First-principles data

YVAl6 (I4mm) was studied in PBEsol, where its volume of the conventional unit cell (16 atoms) equals 268.3 Å³. Within r²SCAN, Hf3V2Al6 (Pmmn) is found to have a unit cell volume of 378.4 Å³, a number of formula units Z of 2 and a volume per atom of 17.20 Å³. TiIrGe (Pnma) was studied in TM, where its conventional cell volume equals 181.2 Å³ and its number of atoms in the cell equals 12. Within HSE06, Ta2Zr3 (Fmmm) is found to have a unit cell volume of 418.3 Å³ and a number of formula units Z of 4. La2CuScTe5 (Cmc2_1) was studied in r2SCAN+rVV10, where its cell volume equals 1044 Å³ and its number of atoms in the cell equals 36. BeMnS2 (I-42d) was studied in LAK, where its unit cell volume (Z = 4) equals 289.6 Å³ and its volume per atom equals 18.10 Å³. Within r²SCAN, CoPS (Pmn2_1) is found to have a cell volume of 80.70 Å³, a number of formula units Z of 2 and a volume per atom of 13.45 Å³. CsNaAgBr3 (P2_1/m) was studied in r2SCAN+rVV10, where its unit-cell volume equals 392.2 Å³ and its number of atoms in the cell equals 12. Within PBEsol, InGaAlB2Sb5 (Cm) is found to have a unit cell volume (20 atoms) of 499.5 Å³. Ga3InAs3Sb (Cm) was studied in r²SCAN, where its volume of the conventional unit cell equals 411.2 Å³, its number of formula units Z equals 2 and its volume per atom equals 25.70 Å³. Within PET-MAD-S 1.6 (machine-learned potential), CaAlSiH (P3m1) is found to have a conventional cell volume of 69.51 Å³ and a number of formula units Z of 1. Within PET-OMat-S (machine-learned potential), ordered In0.5Ga0.5Bi (P-4m2) is found to have a volume of the conventional unit cell (4 atoms) of 148.4 Å³ and a volume per atom of 37.10 Å³. GaPbIO6 (P312) was studied in HSE06, where its unit cell volume equals 125.2 Å³, its number of formula units Z equals 1 and its volume per atom equals 13.91 Å³. Cu2GaAlO4 (P-3m1) was studied in MACE-MPA-0 (machine-learned potential), where its unit cell volume (8 atoms) equals 86.90 Å³ and its volume per atom equals 10.86 Å³. Within r²SCAN, Hf4Si3AsTe4 (P-42m) is found to have a unit cell volume (12 atoms) of 280.9 Å³. InGa3N4 (P-4m2) was studied in PBEsol, where its volume of the unit cell equals 98.49 Å³ and its number of formula units Z equals 1. FeS (C2/c) was studied in r²SCAN, where its conventional cell volume (Z = 16) equals 475.5 Å³. Pb2TiMnO6 (P4/mmm) was studied in PBE, where its unit cell volume (10 atoms) equals 120.7 Å³ and its volume per atom equals 12.07 Å³. Within PBEsol, ScInBiO2 (I4mm) is found to have a unit cell volume of 179.1 Å³ and a number of atoms in the cell of 10. Within r²SCAN, Mo4WAl (C2/m) is found to have a unit cell volume of 186.1 Å³ and a number of formula units Z of 2. Ru5Co2Ni (R-3m) was studied in MACE-MPA-0 (machine-learned potential), where its volume of the unit cell (hexagonal axes, Z = 3) equals 313.5 Å³ and its volume per atom equals 13.06 Å³. Within r2SCAN+rVV10, HgMn3Te4 (I-42m) is found to have a cell volume V of 507.7 Å³ and a number of atoms in the cell of 16. ReTe2 (P-6m2) was studied in rev-vdW-DF2, where its unit cell volume equals 244.3 Å³, its number of formula units Z equals 3 and its volume per atom equals 27.15 Å³. Within r²SCAN, Ga4Al2N3AsP2 (R3) is found to have a volume of the conventional unit cell (hexagonal axes) of 562.2 Å³ and a number of formula units Z of 3.